CuMgMn3O8 (space group Cm) / r2SCAN+U / C44: 66.5 GPa / C55: 60.9 GPa / C66: 46.2 GPa / C15: -18.2 GPa / C25: 12.7 GPa / C35: 18.9 GPa